Computed values

1. Ni$_{3}$PdCo in Imm2, under uniaxial strain of +1.2% in the [001] direction: r²SCAN DOS within ~0.2 eV of E$_{F}$ 1.071 states/eV per atom, spin polarisation of the electronic states near the Fermi level -74.00 %, largest local spin magnetic moment μ$_{spin}$ 2.026 μB
2. SnGeO$_{4}$ in Cmmm, Ge vacancy (VGe), in the growth environment that most promotes this defect: r2SCAN with HSE06 band edges formation energy (charge +2, Fermi level at VBM) 6.18 eV, formation energy (charge 0, Fermi level at VBM) 8.06 eV, formation energy (charge -3, Fermi level at VBM) 13.84 eV, formation energy (charge -4, Fermi level at VBM) 16.36 eV
3. GaAgZrSc in F$\bar{4}$3m, neutral Ga vacancy (VGa): r²SCAN ΔM$_{tot}$ per vacancy 1.66 μB
4. (001) tetragonal Ni$_{3}$La$_{4}$O$_{10}$ surface, NiO$_{2}$ termination above La and, on the other side, LaO termination above NiO$_{2}$, LaO, NiO$_{2}$, La and O: r²SCAN average surface energy 1.38 J m-2, azimuthally averaged mean surface stress (tensile > 0) 2.6 N/m